SnHgS (Cmcm) by r²SCAN+SOC (remark: The undoped crystal's own electrons and holes change the coefficient by 10 μV/K or more up to 10²⁰ per cm³ at 300 K, up to 10²⁰ at 600 K and up to 10²⁰ at 900 K, and the second set's often at heavier doping and lower temperature too. Those values, of which some even have their sign reversed, hang on the overlap, and on giving electrons and holes the same relaxation time. r2SCAN can close a real gap. HSE06 gives these bands no gap) → intrinsic Scc(300 K) 5 μV/K, intrinsic Scc(600 K) 20 μV/K, intrinsic Scc(900 K) 36 μV/K
Sn2ZnCdCu4S8 (P-42m) by r²SCAN+SOC (remark: The undoped crystal's own electrons and holes change the coefficient by 10 μV/K or more up to 10¹⁹ per cm³ at 600 K and up to 10²⁰ at 900 K, and the second set's often at heavier doping and lower temperature too. Those values, of which some even have their sign reversed, hang on the gap, and on giving electrons and holes the same relaxation time. r2SCAN usually makes a gap too narrow. HSE06 gives these bands a gap of 1.13 eV) → Seebeck coefficient along a at zero doping and T = 300 K -359 μV/K, Seebeck coefficient along a at zero doping and T = 600 K -162 μV/K, Seebeck coefficient along a at zero doping and T = 900 K -107 μV/K, intrinsic Scc(300 K) -404 μV/K, intrinsic Scc(600 K) -195 μV/K, intrinsic Scc(900 K) -141 μV/K
BiAl2As (I-42d) by r²SCAN+SOC (remark: The undoped crystal's own electrons and holes change the coefficient by 10 μV/K or more up to 10¹⁸ per cm³ at 900 K, and the second set's often at heavier doping and lower temperature too. Those values hang on the gap, and on giving electrons and holes the same relaxation time. r2SCAN usually makes a gap too narrow. HSE06 gives these bands a gap of 1.08 eV) → Seebeck coefficient S of the undoped material at 600 K -276 μV/K, Seebeck coefficient S of the undoped material at 900 K -199 μV/K
tungsten sulfide selenide (P-6m2) by HSE06+SOC → Seebeck coefficient along a at zero doping and T = 600 K -226 μV/K, Seebeck coefficient along a at zero doping and T = 900 K -179 μV/K
AlInCu2S4 (I-42m) by HSE06+SOC → Seebeck coefficient along a at zero doping and T = 900 K -616 μV/K, intrinsic Scc(900 K) -602 μV/K
trigonal elemental selenium by HSE06+SOC → Seebeck coefficient along a at zero doping and T = 900 K -71 μV/K, intrinsic Scc(900 K) -67 μV/K
Al2Ba3P4 (C2/c) by r²SCAN+SOC → intrinsic thermopower along the most conductive direction at 900 K 306 μV/K, thermoelectric power of the undoped crystal along its second-best conducting axis at 900 K -573 μV/K, undoped Seebeck coefficient along the third-best conducting direction at 900 K -329 μV/K
MgHgSe2 (P3m1) by r²SCAN+SOC (remark: The undoped crystal's own electrons and holes change the coefficient by 10 μV/K or more up to 10¹⁸ per cm³ at 600 K and up to 10¹⁹ at 900 K, and the second set's often at heavier doping and lower temperature too. Those values, of which some even have their sign reversed, hang on the gap, and on giving electrons and holes the same relaxation time. r2SCAN usually makes a gap too narrow. HSE06 gives these bands a gap of 1.03 eV) → Seebeck coefficient along a at zero doping and T = 600 K -395 μV/K, Seebeck coefficient along a at zero doping and T = 900 K -260 μV/K, intrinsic Scc(600 K) -531 μV/K, intrinsic Scc(900 K) -368 μV/K